Computed values

formula; symmetry; case; method; work function [eV]
orthorhombic W₂OsB₂ (010) surface; Pnnm, no. 58; -; r2SCAN; 5.13
tetragonal Sc₄NbGe₃ (001) surface; I4/mcm, no. 140; -; LDA; 3.93
cubic Ru₂NbIn (111) surface; Fm-3m, no. 225; top layer Ru, then Nb; r2SCAN; 4.34
Pt₂PdIn₄; -; (10-11) film, film thickness ~7 Å, plane indexed on the ordered lattice, Mg replacing the outermost In atoms; TM; 3.73
hexagonal SrCo₂Al₉ (20-21) surface; P6/mmm, no. 191; spin-restricted; r2SCAN; 4.19
orthorhombic ZrIrCu (100) surface; Cmcm, no. 63; film thickness 6.3 Å; HSE03; 4.35
L12 TaIr3; Pm-3m; (111) surface, ending in TaIr3 over TaIr3; r2SCAN; 5.34
double perovskite LiBa₂OsO₆ (110) surface; -; top layer 2 O, then LiBa₂OsO₂; r2SCAN; 4.33
InGeTe2; P21/c; (031) surface; r2SCAN+rVV10; 4.58
A15 triniobium germanide (110) surface; Pm-3n, no. 223; top layer Nb, then Nb and Nb; r2SCAN; 3.60
monoclinic AcInBiSb (11-2) surface; P2₁/m, no. 11; -; r2SCAN; 3.73
monoclinic iron digermanide (10-1) surface; C2/m, no. 12; top layer Ge, then Ge and Fe; r2SCAN; 4.62